DFT results

When Rh4CuZnGa2 (No. 123) (P4/mmm chemical order, 100% hetero-pairs) is calculated with SOGGA, the DOS near EF (about ±0.4 eV) is 0.679 states/eV per atom.